Computed values

hexagonal K₃SiNO₃F₆ (P6₃/mmc, #194), electron transport by r2SCAN + SOC (remark: The electrons are so heavy that they may hop rather than move in bands, which the calculation assumes) → Seebeck coefficient at 300 K (doping 1e+18 per cm³) -689 μV/K, Seebeck coefficient at 300 K (doping 1e+19 per cm³) -491 μV/K, Seebeck coefficient at 300 K (doping 1e+20 per cm³) -295 μV/K, Seebeck coefficient at 300 K (doping 1e+21 per cm³) -112 μV/K
wurtz-stannite GaCd₂AgSe₄, electron transport by r2SCAN + SOC → Seebeck coefficient at 300 K (doping 1e+18 per cm³) -209 μV/K, Seebeck coefficient at 300 K (doping 1e+19 per cm³) -70 μV/K
tetragonal CuMgAs (P4/nmm, #129), mobile holes (h⁺) by HSE06 + SOC → Seebeck coefficient at 300 K (doping 1e+18 per cm³) 345 μV/K, Seebeck coefficient at 300 K (doping 1e+19 per cm³) 236 μV/K, Seebeck coefficient at 300 K (doping 1e+20 per cm³) 96 μV/K, Seebeck coefficient at 300 K (doping 1e+21 per cm³) 22 μV/K
monoclinic PdK₂F₄ (C2/m, #12), mobile holes (h⁺) by HSE06 + SOC (remark: The holes are so heavy that they may hop rather than move in bands, which the calculation assumes) → Seebeck coefficient at 300 K (doping 1e+18 per cm³) 797 μV/K, Seebeck coefficient at 300 K (doping 1e+19 per cm³) 598 μV/K, Seebeck coefficient at 300 K (doping 1e+20 per cm³) 399 μV/K, Seebeck coefficient at 300 K (doping 1e+21 per cm³) 196 μV/K
orthorhombic GaSrAs (Pnma, #62), mobile holes (h⁺) by r2SCAN + SOC (remark: The undoped crystal's own electrons and holes change the coefficient by 10 μV/K or more up to 10²⁰ per cm³ at 300 K, up to 10²⁰ at 600 K and up to 10²⁰ at 900 K, and the second set's often at heavier doping and lower temperature too. Those values hang on the overlap, and on giving electrons and holes the same relaxation time. r2SCAN can close a real gap. HSE06 gives these bands no gap) → Seebeck coefficient at 300 K (doping 1e+18 per cm³) 37 μV/K, Seebeck coefficient at 300 K (doping 1e+19 per cm³) 40 μV/K, Seebeck coefficient at 300 K (doping 1e+20 per cm³) 50 μV/K, Seebeck coefficient at 300 K (doping 1e+21 per cm³) 13 μV/K
monoclinic TlBS₃ (P2₁/c, #14), electron transport by HSE06 + SOC → Seebeck coefficient at 300 K (doping 1e+18 per cm³) -510 μV/K, Seebeck coefficient at 300 K (doping 1e+19 per cm³) -315 μV/K, Seebeck coefficient at 300 K (doping 1e+20 per cm³) -144 μV/K, Seebeck coefficient at 300 K (doping 1e+21 per cm³) -54 μV/K
orthorhombic RbAsO₂ (Pbcm, #57), electron transport by HSE06 + SOC → Seebeck coefficient at 300 K (doping 1e+18 per cm³) -726 μV/K, Seebeck coefficient at 300 K (doping 1e+19 per cm³) -528 μV/K, Seebeck coefficient at 300 K (doping 1e+20 per cm³) -330 μV/K, Seebeck coefficient at 300 K (doping 1e+21 per cm³) -137 μV/K
orthorhombic SnMgBaSb₂ (Cmc2₁, #36), mobile holes (h⁺) by r2SCAN + SOC (remark: The undoped crystal's own electrons and holes change the coefficient by 10 μV/K or more up to 10²¹ per cm³ at 300 K, up to 10²¹ at 600 K and up to 10²¹ at 900 K, and the second set's often at heavier doping and lower temperature too. Those values, of which some even have their sign reversed, hang on the overlap, and on giving electrons and holes the same relaxation time. r2SCAN can close a real gap. HSE06 gives these bands no gap) → Seebeck coefficient at 300 K (doping 1e+18 per cm³) -4 μV/K, Seebeck coefficient at 300 K (doping 1e+19 per cm³) -4 μV/K, Seebeck coefficient at 300 K (doping 1e+20 per cm³) -3 μV/K, Seebeck coefficient at 300 K (doping 1e+21 per cm³) 8 μV/K
orthorhombic ZrAg₂BaS₄ (I222, #23), electron transport by HSE06 + SOC → Seebeck coefficient at 300 K (doping 1e+18 per cm³) -510 μV/K, Seebeck coefficient at 300 K (doping 1e+19 per cm³) -314 μV/K, Seebeck coefficient at 300 K (doping 1e+20 per cm³) -138 μV/K, Seebeck coefficient at 300 K (doping 1e+21 per cm³) -46 μV/K
orthorhombic WGe₂ (Pnma, #62), electron transport by HSE06 + SOC → Seebeck coefficient at 300 K (doping 1e+18 per cm³) 4 μV/K, Seebeck coefficient at 300 K (doping 1e+19 per cm³) 4 μV/K, Seebeck coefficient at 300 K (doping 1e+20 per cm³) 1 μV/K, Seebeck coefficient at 300 K (doping 1e+21 per cm³) -23 μV/K
triclinic CaHPO₄ (P1, #1), mobile holes (h⁺) by HSE06 + SOC (remark: The holes are so heavy that they may hop rather than move in bands, which the calculation assumes) → Seebeck coefficient at 300 K (doping 1e+18 per cm³) 751 μV/K, Seebeck coefficient at 300 K (doping 1e+19 per cm³) 552 μV/K, Seebeck coefficient at 300 K (doping 1e+20 per cm³) 353 μV/K, Seebeck coefficient at 300 K (doping 1e+21 per cm³) 147 μV/K
TiGeO3 (I4/m), holes by r2SCAN+U + SOC → Seebeck coefficient at 300 K (doping 1e+18 per cm³) 518 μV/K, Seebeck coefficient at 300 K (doping 1e+19 per cm³) 322 μV/K, Seebeck coefficient at 300 K (doping 1e+20 per cm³) 147 μV/K, Seebeck coefficient at 300 K (doping 1e+21 per cm³) 72 μV/K
Ba8As5F (I-4), electrons by r2SCAN + SOC → Seebeck coefficient at 300 K (doping 1e+18 per cm³) -419 μV/K, Seebeck coefficient at 300 K (doping 1e+19 per cm³) -228 μV/K, Seebeck coefficient at 300 K (doping 1e+20 per cm³) -81 μV/K, Seebeck coefficient at 300 K (doping 1e+21 per cm³) -35 μV/K
rhombohedral InYBa₃S₆ (R3̄c, #167), electron transport by HSE06 + SOC → Seebeck coefficient at 300 K (doping 1e+18 per cm³) -430 μV/K, Seebeck coefficient at 300 K (doping 1e+19 per cm³) -241 μV/K, Seebeck coefficient at 300 K (doping 1e+20 per cm³) -114 μV/K
rhombohedral ZrS₂ (R3̄m, #166), electron transport by HSE06 + SOC → Seebeck coefficient at 300 K (doping 1e+18 per cm³) -566 μV/K, Seebeck coefficient at 300 K (doping 1e+19 per cm³) -369 μV/K, Seebeck coefficient at 300 K (doping 1e+20 per cm³) -184 μV/K, Seebeck coefficient at 300 K (doping 1e+21 per cm³) -51 μV/K
ZnInGaTeSe3 (P1), holes by HSE06 + SOC → Seebeck coefficient at 300 K (doping 1e+18 per cm³) 429 μV/K, Seebeck coefficient at 300 K (doping 1e+19 per cm³) 243 μV/K, Seebeck coefficient at 300 K (doping 1e+20 per cm³) 109 μV/K, Seebeck coefficient at 300 K (doping 1e+21 per cm³) 52 μV/K